Calculated properties

r2SCAN predicts that Ba$_{3}$HfSn$_{2}$S$_{9}$ (barium hafnium tin sulfide) (P6$_{3}$/mmc) has a cell volume of 770.1 Å³, a number of formula units Z of 2 and a volume per atom of 25.67 Å³. LDA gives Ca5Mg3Si4 (P-43m) a conventional cell volume (Z = 1) of 303.2 Å³. r2SCAN+SOC predicts that HfPt5Al4 (P4/mmm) has a unit cell volume of 150.7 Å³ and a number of atoms in the cell of 10. r2SCAN+U+rVV10 predicts that AuCr$_{2}$SbO$_{4}$ (R3) has a unit-cell volume (hexagonal axes, 216 atoms) of 2910 Å³ and a volume per atom of 13.47 Å³. r2SCAN gives Cu2RhSeS2 (C2/m, monoclinic) a unit-cell volume of 431.0 Å³ and a number of atoms in the cell of 24. r2SCAN gives Ca$_{3}$SiAs$_{4}$ (Pnma) a unit cell volume (32 atoms) of 773.8 Å³ and a volume per atom of 24.18 Å³. r2SCAN predicts that CdIn2SnO6 (P-6m2) has a unit cell volume of 138.5 Å³, a number of atoms in the cell of 10 and a volume per atom of 13.85 Å³. MACE-MPA-0 (machine-learned potential) gives Sc$_{6}$PtSe$_{2}$ (scandium platinum selenide) (P-62m) a unit cell volume of 181.6 Å³ and a number of atoms in the cell of 9. r2SCAN gives Si$_{3}$GeSn$_{2}$ (F222) a volume of the conventional unit cell of 479.7 Å³ and a number of formula units Z of 4. PBE+D3(BJ) gives ScSe (scandium selenide) (P6$_{3}$mc) a cell volume V of 104.1 Å³, a number of formula units Z of 2 and a volume per atom of 26.03 Å³. PBEsol predicts that ordered ZnTe$_{0.75}$Se$_{0.25}$ (Amm2) has a unit-cell volume of 424.5 Å³ and a number of atoms in the cell of 16. SevenNet-0 (machine-learned potential) gives Ga$_{3}$AlP$_{2}$As$_{2}$ (Fmm2) a conventional cell volume of 708.7 Å³ and a number of formula units Z of 4.